Calculated properties

formula	space group	case	functional	result
TiWVC₂	R3m	+3.6% biaxial strain in the (0001) plane	PET-MAD-S 1.6 (machine-learned potential)	strain-induced change in total energy 37.00 meV per atom; average in-plane stress (σxx + σyy)/2 (tensile > 0) 14.53 GPa
AgIn	P-6m2	+2% uniaxial strain along [11-20]	SevenNet-0 (machine-learned potential)	strain-induced change in total energy 0.066 meV per atom; σ_uniaxial (tensile > 0) 0.043 GPa
rock-salt ScSe	Fm-3m	+0.75% uniaxial strain along [110]	SevenNet-l3i5 (machine-learned potential)	strain-induced change in total energy 0.192 meV per atom; σ_uniaxial (tensile > 0) 0.406 GPa
Zn₂InGaO₅	P6₃/mmc	+1.5% biaxial strain in the (0001) plane	DFT (PBE)	strain-induced change in total energy 3.713 meV per atom; average in-plane stress (σxx + σyy)/2 (tensile > 0) 3.312 GPa
sphalerite (ZnS)	-	+2.4% biaxial strain in the (001) plane, other dimensions held	Stillinger-Weber (force field)	strain-induced change in total energy 10.68 meV per atom; average in-plane stress (σxx + σyy)/2 (tensile > 0) 3.470 GPa
wurtzite GaN	P63mc	-3% uniaxial strain along [0001], other dimensions held	DFT (PBEsol)	strain-induced change in total energy 13.83 meV per atom
gamma''-FeN	-	+1.6% uniaxial strain along [110]	PET-OMat-S (machine-learned potential)	strain-induced change in total energy 1.160 meV per atom; σ_uniaxial (tensile > 0) 2.664 GPa
wurtzite BeO	P6₃mc	-1.5% biaxial strain in the (0001) plane	MACE-MPA-0 (machine-learned potential)	strain-induced change in total energy 4.918 meV per atom; average in-plane stress (σxx + σyy)/2 (tensile > 0) -7.691 GPa
Ba2Pd4PAs3	P4mm	+1% biaxial strain in the (110) plane	PET-OMat-S (machine-learned potential)	strain-induced change in total energy 1.229 meV per atom; average in-plane stress (σxx + σyy)/2 (tensile > 0) 0.819 GPa
cubic BAs	-	+2.25% biaxial strain in the (001) plane	GFN1-xTB (tight binding)	strain-induced change in total energy 12.71 meV per atom; average in-plane stress (σxx + σyy)/2 (tensile > 0) 6.676 GPa
SiO₂	Ima2	+2% biaxial strain in the (001) plane	non-SCC DFTB (tight binding)	strain-induced change in total energy 5.880 meV per atom; average in-plane stress (σxx + σyy)/2 (tensile > 0) 2.783 GPa
ordered Si₂.₅Ge₀.₅C₂	Imm2	-0.75% biaxial strain in the (001) plane	PET-OMat-S (machine-learned potential)	strain-induced change in total energy 1.290 meV per atom; average in-plane stress (σxx + σyy)/2 (tensile > 0) -2.343 GPa
wurtzite BP	P63mc	+1% biaxial strain in the (0001) plane	PET-OMAD-S (machine-learned potential)	strain-induced change in total energy 3.053 meV per atom; average in-plane stress (σxx + σyy)/2 (tensile > 0) 4.138 GPa
Na₂TaNbO₆	R3	+1% uniaxial strain along [0001]	PET-OMAD-S (machine-learned potential)	strain-induced change in total energy 0.642 meV per atom; σ_uniaxial (tensile > 0) 1.695 GPa
hcp Re	-	+1.2% biaxial strain in the (0001) plane	PET-OMAD-S (machine-learned potential)	strain-induced change in total energy 7.382 meV per atom; average in-plane stress (σxx + σyy)/2 (tensile > 0) 6.673 GPa
Li₂O	Fm-3m	-2% biaxial strain in the (001) plane	rigid-ion Morse (force field)	strain-induced change in total energy 3.589 meV per atom; average in-plane stress (σxx + σyy)/2 (tensile > 0) -3.535 GPa
zincblende InP	F-43m	-1% uniaxial strain along [111]	DFT (PBEsol)	strain-induced change in total energy 0.926 meV per atom; σ_uniaxial (tensile > 0) -1.089 GPa
antifluorite Rb₂S	-	-1.2% biaxial strain in the (110) plane	DFT (PBEsol)	strain-induced change in total energy 1.354 meV per atom; average in-plane stress (σxx + σyy)/2 (tensile > 0) -0.366 GPa
TiPdSi₂	Pmc2₁	+1.5% biaxial strain in the (001) plane	PET-OMat-S (machine-learned potential)	strain-induced change in total energy 3.999 meV per atom; average in-plane stress (σxx + σyy)/2 (tensile > 0) 2.873 GPa
TiSi2C3	I-4m2	+1% biaxial strain in the (001) plane, other dimensions held	PET-OMAD-S (machine-learned potential)	strain-induced change in total energy 3.018 meV per atom; average in-plane stress (σxx + σyy)/2 (tensile > 0) 4.226 GPa
Sc₂AlN₃	P-3m1	+3% biaxial strain in the (10-10) plane	PET-OMat-S (machine-learned potential)	strain-induced change in total energy 23.90 meV per atom; average in-plane stress (σxx + σyy)/2 (tensile > 0) 11.45 GPa
ordered Sc₀.₅In₀.₅N	P-4m2	+0.5% biaxial strain in the (001) plane	PET-MAD-S 1.6 (machine-learned potential)	strain-induced change in total energy 0.302 meV per atom; average in-plane stress (σxx + σyy)/2 (tensile > 0) 0.636 GPa
fluorite CdF2	Fm-3m	+1.6% biaxial strain in the (001) plane, other dimensions held	PET-OMat-S (machine-learned potential)	strain-induced change in total energy 4.541 meV per atom; average in-plane stress (σxx + σyy)/2 (tensile > 0) 3.261 GPa
ordered Ga₀.₅Al₀.₅N	P4/mmm	-2% uniaxial strain along [001]	DFT (PBEsol)	strain-induced change in total energy 3.526 meV per atom; σ_uniaxial (tensile > 0) -6.437 GPa
TiNbRu₄IrAl₃	Amm2	-2.25% biaxial strain in the (100) plane, other dimensions held	r2SCAN meta-GGA	strain-induced change in total energy 26.98 meV per atom; average in-plane stress (σxx + σyy)/2 (tensile > 0) -13.76 GPa
zincblende GaAs	F-43m	+4.5% biaxial strain in the (001) plane, other dimensions held	Tersoff (force field)	strain-induced change in total energy 43.89 meV per atom; average in-plane stress (σxx + σyy)/2 (tensile > 0) 6.250 GPa
A7 Sb	-	-1% biaxial strain in the (0001) plane	DFT (PBE)	strain-induced change in total energy 1.963 meV per atom; average in-plane stress (σxx + σyy)/2 (tensile > 0) -0.943 GPa
Nowotny–Juza LiZnP	-	-0.5% uniaxial strain along [001]	rev-vdW-DF2	strain-induced change in total energy 0.135 meV per atom; σ_uniaxial (tensile > 0) -0.551 GPa
CsO	Immm	-1.2% biaxial strain in the (001) plane	r2SCAN meta-GGA	strain-induced change in total energy 1.551 meV per atom; average in-plane stress (σxx + σyy)/2 (tensile > 0) -0.643 GPa
In₂NP	Pmc2₁	+2% uniaxial strain along [100], other dimensions held	SevenNet-l3i5+D3(BJ) (machine-learned potential)	strain-induced change in total energy 2.649 meV per atom; σ_uniaxial (tensile > 0) 2.106 GPa
ZnTe	F-43m	+0.5% biaxial strain in the (111) plane	bond-order (force field)	strain-induced change in total energy 0.417 meV per atom; average in-plane stress (σxx + σyy)/2 (tensile > 0) 0.484 GPa
Ti₂InC	P6₃/mmc	+1% biaxial strain in the (0001) plane	PET-OMat-S (machine-learned potential)	strain-induced change in total energy 2.884 meV per atom; average in-plane stress (σxx + σyy)/2 (tensile > 0) 3.010 GPa